{"compound": "Bi2 O10 Te2 W1", "space_group": "C2/c", "system": "electron self-trapping", "method": "r2SCAN+rVV10", "EST [eV]": 0.42, "level position below the CBM [eV]": 1.27, "lattice deformation energy [eV]": 0.85}
{"compound": "B2 H10 Li1 N2 Na1", "space_group": "P-1", "system": "electron self-trapping", "method": "r2SCAN", "remark": "no self-trapped carrier was found", "EST [eV]": 0.00}
{"compound": "Ag3 F6 Na3 O6 W2", "space_group": "R-3", "system": "electron self-trapping", "method": "r2SCAN", "EST [eV]": 0.44, "level position below the CBM [eV]": 1.40, "lattice deformation energy [eV]": 0.96}
{"compound": "Ti2Rh2SbAs", "space_group": "Pm", "system": "self-trapped hole", "method": "r2SCAN", "remark": "no self-trapped carrier was found", "EST [eV]": 0.00}
{"compound": "Pt2SnS6", "space_group": "C2/m", "system": "self-trapped hole", "method": "r2SCAN+rVV10", "remark": "no self-trapped carrier was found", "EST [eV]": 0.00}
{"compound": "Ag1 Ga1 S4 Si1", "space_group": "I-4", "system": "hole self-trapping", "method": "r2SCAN", "EST [eV]": 0.06, "energy level above the valence band maximum [eV]": 0.47, "lattice deformation energy [eV]": 0.41}
{"compound": "Cu1 Hf1 S4 Sc1", "space_group": "Imma", "system": "hole self-trapping", "method": "r2SCAN", "remark": "no self-trapped carrier was found", "EST [eV]": 0.00}
{"compound": "Se4 Sn1 Zn2", "space_group": "I-4", "system": "electron self-trapping", "method": "r2SCAN+rVV10", "remark": "no self-trapped carrier was found", "EST [eV]": 0.00}
{"compound": "Ge1 O6 Te2", "space_group": "P21/c", "system": "hole self-trapping", "method": "r2SCAN", "EST [eV]": 0.50, "energy level above the valence band maximum [eV]": 1.78, "lattice deformation energy [eV]": 1.28}
{"compound": "Al1 Cu2 Ga1 S2 Se2", "space_group": "C2", "system": "hole self-trapping", "method": "r2SCAN", "remark": "no self-trapped carrier was found", "EST [eV]": 0.00}
{"compound": "Be1 C1 N2", "space_group": "I-4m2", "system": "electron self-trapping", "method": "r2SCAN", "remark": "the carrier may be free", "EST [eV]": 0.74, "level position below the CBM [eV]": 3.13, "lattice deformation energy [eV]": 2.39}
{"compound": "O1 S2 Y2", "space_group": "P21/c", "system": "hole self-trapping", "method": "r2SCAN", "EST [eV]": 0.09, "energy level above the valence band maximum [eV]": 0.86, "lattice deformation energy [eV]": 0.77}
{"compound": "S1 Te1 Zn2", "space_group": "Cm", "system": "hole self-trapping", "method": "r2SCAN", "remark": "no self-trapped carrier was found", "EST [eV]": 0.00}
{"compound": "B4 Mo1 Y1", "space_group": "Pbam", "system": "hole self-trapping", "method": "r2SCAN", "remark": "no self-trapped carrier was found", "EST [eV]": 0.00}
{"compound": "As1 Bi1 Ir2 Ti2", "space_group": "Pm", "system": "hole self-trapping", "method": "r2SCAN", "remark": "no self-trapped carrier was found", "EST [eV]": 0.00}
{"compound": "β-SnSe", "system": "electron self-trapping", "method": "r2SCAN+rVV10", "remark": "By its imaginary polar vibration the perfect crystal would distort at 0 K, and these numbers are for the undistorted form; no self-trapped carrier was found", "EST [eV]": 0.00}
{"compound": "pyrite-type GeN2", "space_group": "Pa-3", "system": "self-trapped electron", "method": "r2SCAN", "EST [eV]": 0.70, "level position below the CBM [eV]": 2.83, "lattice deformation energy [eV]": 2.13, "hopping activation energy Ea [eV]": 0.70}
{"compound": "Mg2 N3 Nb1", "space_group": "C2/c", "system": "hole self-trapping", "method": "r2SCAN", "remark": "no self-trapped carrier was found", "EST [eV]": 0.00}